Calculated properties

CdScPuO6 (space group P-31c); r²SCAN; electron effective mass m_n* (density of states) 1.7 m_0; effective density of states at the conduction band edge at room temperature 5.7e+19 cm^-3; ΔE to next CB (same spin) 0.04 eV; absolute energy difference between the majority- and minority-spin conduction band edges 0.21 eV; valence-band hole effective mass 2.6 m_0; m_h* (DOS) 4.9 m_0
Ba5Co4MnO14 (space group P21); r2SCAN+U; electron effective mass m_n* (density of states) 8.4 m_0; effective density of states at the conduction band edge at room temperature 6.1e+20 cm^-3; ΔE to next CB (same spin) 0.00 eV; absolute energy difference between the majority- and minority-spin conduction band edges 1.84 eV; valence-band hole effective mass 13 m_0; m_h* (DOS) 6.0 m_0
(C4H4N2)(C6H2O4Cl2) (space group P-1); r2SCAN+rVV10; electron effective mass m_n* (density of states) 5.6 m_0; effective density of states at the conduction band edge at room temperature 3.3e+20 cm^-3; energy of the next conduction band above the lowest one 0.97 eV; valence-band hole effective mass 8.8 m_0; m_h* (DOS) 11 m_0; effective valence band density of states (300 K) 8.9e+20 cm^-3
C11H15Cl2NO2 (space group P21); r2SCAN+rVV10; electron effective mass m_n* (density of states) 6.5 m_0; effective density of states at the conduction band edge at room temperature 4.2e+20 cm^-3; energy of the next conduction band above the lowest one 0.13 eV; valence-band hole effective mass 14 m_0; m_h* (DOS) 8.5 m_0; effective valence band density of states (300 K) 6.3e+20 cm^-3
PdCd2O4 (space group Pbam); r²SCAN; electron effective mass m_n* (density of states) 3.1 m_0; effective density of states at the conduction band edge at room temperature 1.4e+20 cm^-3; energy of the next conduction band above the lowest one 0.00 eV; valence-band hole effective mass 1.3 m_0; m_h* (DOS) 1.4 m_0; effective valence band density of states (300 K) 4.2e+19 cm^-3
PHS2 (space group Pna21); r2SCAN+rVV10; electron effective mass m_n* (density of states) 2.0 m_0; effective density of states at the conduction band edge at room temperature 7e+19 cm^-3; energy of the next conduction band above the lowest one 0.36 eV; valence-band hole effective mass 2.6 m_0; m_h* (DOS) 6.8 m_0; effective valence band density of states (300 K) 4.5e+20 cm^-3
InCoTeO6 (space group P312); r2SCAN+U; electron effective mass m_n* (density of states) 0.33 m_0; effective density of states at the conduction band edge at room temperature 4.9e+18 cm^-3; energy of the next conduction band above the lowest one 0.93 eV; valence-band hole effective mass 3.2 m_0; m_h* (DOS) 5.3 m_0; effective valence band density of states (300 K) 3.1e+20 cm^-3
SbP3O9 (space group C2221); r²SCAN; electron effective mass m_n* (density of states) 3.9 m_0; effective density of states at the conduction band edge at room temperature 1.9e+20 cm^-3; energy of the next conduction band above the lowest one 0.00 eV; valence-band hole effective mass 2.3 m_0; m_h* (DOS) 3.8 m_0; effective valence band density of states (300 K) 1.9e+20 cm^-3
Bi4Te2O9Br2 (space group P4mm); r2SCAN+rVV10; electron effective mass m_n* (density of states) 0.32 m_0; effective density of states at the conduction band edge at room temperature 4.5e+18 cm^-3; energy of the next conduction band above the lowest one 1.28 eV; valence-band hole effective mass 1.4 m_0; m_h* (DOS) 1.4 m_0; effective valence band density of states (300 K) 4.3e+19 cm^-3
CrAlNa2O4 (space group P2/m); r2SCAN+U; electron effective mass m_n* (density of states) 2.2 m_0; effective density of states at the conduction band edge at room temperature 8.4e+19 cm^-3; ΔE to next CB (same spin) 0.42 eV; valence-band hole effective mass 4.0 m_0; m_h* (DOS) 5.4 m_0; effective valence band density of states (300 K) 3.1e+20 cm^-3
NdLa2Rb3O6 (space group C2/m); r²SCAN; electron effective mass m_n* (density of states) 1.5 m_0; effective density of states at the conduction band edge at room temperature 4.4e+19 cm^-3; energy of the next conduction band above the lowest one 0.62 eV; valence-band hole effective mass 3.8 m_0; m_h* (DOS) 8.8 m_0; effective valence band density of states (300 K) 6.6e+20 cm^-3
Sm6WO12 (space group R-3); r²SCAN; electron effective mass m_n* (density of states) 13 m_0; effective density of states at the conduction band edge at room temperature 1.2e+21 cm^-3; energy of the next conduction band above the lowest one 0.05 eV; valence-band hole effective mass 3.5 m_0; m_h* (DOS) 11 m_0; effective valence band density of states (300 K) 9e+20 cm^-3